[r²SCAN and r²SCAN+rVV10] diantimony triselenide (space group P21/m, #11) (remark: has imaginary modes): ε∞ = 18.2, n = 4.26, birefringence = 1.866, sub-bandgap reflectance = 0.384, electronic polarizability volume = 28.7 Å³ per formula unit, highest polar LO phonon frequency = 224 cm^-1 [experiment: Sb2Se3 (Sb2S3 type, Pnma): electronic permittivity 14.5 (single crystal, in the basal plane, 90 K, infrared reflectivity); Sb2Se3 (amorphous): refractive index 3.285 (at 1550 nm, ellipsometry)]
[DFT-HSE06] BaCoF4 (space group Cc, #9): ε∞ = 2.36, n = 1.54, birefringence = 0.036, sub-bandgap reflectance = 0.045, electronic polarizability volume = 6.68 Å³ per formula unit
[DFT-r2SCAN] Li3Sr2TaN4 (space group Pnnm, #58): ε∞ = 5.04, lattice contribution to the static dielectric constant = 10.9, n = 2.24, birefringence = 0.053, sub-bandgap reflectance = 0.147, electronic polarizability volume = 18.6 Å³ per formula unit
[DFT-HSE06] barium tungsten oxide (space group P21/m, #11): ε∞ = 3.98, n = 1.99, birefringence = 0.172, sub-bandgap reflectance = 0.110, electronic polarizability volume = 10.7 Å³ per formula unit [experiment: BaWO4 (tetragonal, I41/a): refractive index 1.84 (at 1064 nm)]
[r²SCAN and r²SCAN+rVV10] BaB2Se4 (space group Cc, #9): ε∞ = 5.40, lattice contribution to the static dielectric constant = 4.49, n = 2.32, birefringence = 0.163, sub-bandgap reflectance = 0.158, electronic polarizability volume = 23.9 Å³ per formula unit
[DFT-r2SCAN] SbO(AsO4) (space group P212121, #19): ε∞ = 3.13, lattice contribution to the static dielectric constant = 4.28, n = 1.77, birefringence = 0.055, sub-bandgap reflectance = 0.077, electronic polarizability volume = 9.89 Å³ per formula unit
[r²SCAN and r²SCAN+rVV10] Al2BiAs (space group I-42d, #122): ε∞ = 11.1, lattice contribution to the static dielectric constant = 1.89, n = 3.33, birefringence = 0.011, sub-bandgap reflectance = 0.289, electronic polarizability volume = 19.8 Å³ per formula unit
[r²SCANh] hexagonal perovskite Ba5Ta4O15: ε∞ = 4.21, lowest optical phonon frequency at Γ = 67 cm^-1, top of the phonon spectrum at Γ with the LO–TO correction applied = 882 cm^-1
[r²SCAN+U and HSE06] NaNiZr2F11 (space group C2/m, #12) (remark: has imaginary modes): ε∞ = 2.16, n = 1.47, birefringence = 0.013, sub-bandgap reflectance = 0.036, electronic polarizability volume = 14.1 Å³ per formula unit, highest polar LO phonon frequency = 684 cm^-1
[r²SCAN and r²SCAN+rVV10] Zn2SnSe4 (space group I-4, #82): ε∞ = 7.25, lattice contribution to the static dielectric constant = 3.15, n = 2.69, birefringence = 0.008, sub-bandgap reflectance = 0.210, electronic polarizability volume = 28.3 Å³ per formula unit
[DFT-HSE06] α-beryllium dichloride: ε∞ = 2.59, n = 1.61, birefringence = 0.091, sub-bandgap reflectance = 0.054, electronic polarizability volume = 5.37 Å³ per formula unit [experiment: BeCl2 (phase not stated): refractive index 1.719 (293 K)]
[r²SCAN and r²SCAN+rVV10] CsSnPS4 (space group Pnma, #62) (remark: has imaginary modes): ε∞ = 5.27, n = 2.30, birefringence = 0.336, sub-bandgap reflectance = 0.155, electronic polarizability volume = 26.5 Å³ per formula unit, highest polar LO phonon frequency = 599 cm^-1
[DFT-HSE06] potassium tetrafluoridobromate(III) (space group I4/mcm, #140): ε∞ = 2.23, n = 1.49, birefringence = 0.094, sub-bandgap reflectance = 0.039, electronic polarizability volume = 7.29 Å³ per formula unit
[DFT-r2SCAN] potassium metaplumbate (space group P63/mcm, #193): ε∞ = 4.04, lattice contribution to the static dielectric constant = 6.92, n = 2.01, birefringence = 0.234, sub-bandgap reflectance = 0.112, electronic polarizability volume = 11.7 Å³ per formula unit
[DFT-HSE06] calcium hafnium oxide (space group Imma, #74): ε∞ = 3.84, n = 1.96, birefringence = 0.011, sub-bandgap reflectance = 0.105, electronic polarizability volume = 7.47 Å³ per formula unit
[DFT-HSE06] GdVO3 (space group Pc, #7): ε∞ = 4.97, n = 2.23, birefringence = 0.027, sub-bandgap reflectance = 0.145, electronic polarizability volume = 8.16 Å³ per formula unit